DFT results

Task: estimate the r2SCAN+U result for Er$_{2}$CuGe$_{4}$O$_{12}$ [P$\bar{1}$].
Answer: unit cell volume (Z = 1) 246.8 Å³

Q: What does PBE give for Cu$_{3}$Al [Pmmn]?
A: The cell volume V is 99.77 Å³ and the number of atoms in the cell is 8.

Task: estimate the LDA result for hydrogen bromide phase III.
Answer: volume of the unit cell (Z = 4) 147.5 Å³

Task: estimate the r2SCAN+rVV10 result for RbNaNi$_{2}$Rh$_{2}$AlSi$_{3}$ [P4mm].
Answer: cell volume 181.0 Å³ and number of atoms in the cell 10

Q: What does MACE-MPA-0 (machine-learned potential) give for ZrFe$_{6}$Ge$_{6}$ [P6/mmm]?
A: The unit-cell volume (13 atoms) is 180.0 Å³.

Q: What does LDA give for Mn$_{2}$CoZn [F$\bar{4}$3m] (remark: not the ground state; doubtful)?
A: The volume of the conventional unit cell is 173.8 Å³, the number of atoms in the cell is 16 and the volume per atom is 10.87 Å³.

Q: What does vdW-DF give for LaAgZn [P-6m2]?
A: The conventional cell volume (Z = 1) is 75.83 Å³.

Q: What does r2SCAN+U give for Fr3MnO4 [P21/m]?
A: The unit cell volume is 389.4 Å³ and the number of formula units Z is 2.

Q: What does r2SCAN+rVV10 give for Li$_{4}$CeSi$_{2}$ [R$\bar{3}$m]?
A: The volume of the conventional unit cell (hexagonal axes) is 379.9 Å³ and the number of formula units Z is 3.

Q: What does r2SCAN+rVV10 give for Ba$_{4}$Mg [I4/mmm]?
A: The conventional cell volume is 550.9 Å³ and the number of formula units Z is 2.

Task: estimate the r²SCAN result for NiReO4 [C2/m].
Answer: unit-cell volume (Z = 4) 246.7 Å³

Task: estimate the vdW-DF3-opt1 result for ZrICl [Cm].
Answer: unit cell volume (Z = 4) 333.7 Å³

Q: What does PBEsol give for Mg2CoAl [P63/mmc]?
A: The unit cell volume (Z = 2) is 131.0 Å³.

Q: What does PBEsol give for Ni$_{2}$MnSb [P4$_{2}$/mmc]?
A: The unit cell volume is 221.1 Å³ and the number of formula units Z is 4.

Task: estimate the PBEsol result for InScO$_{3}$ [P6$_{3}$/mmc].
Answer: unit-cell volume (Z = 2) 127.2 Å³

Task: estimate the MACE-MPA-0 (machine-learned potential) result for Zn$_{2}$AlTaO$_{6}$ [Fm$\bar{3}$m].
Answer: cell volume (40 atoms) 447.9 Å³ and volume per atom 11.20 Å³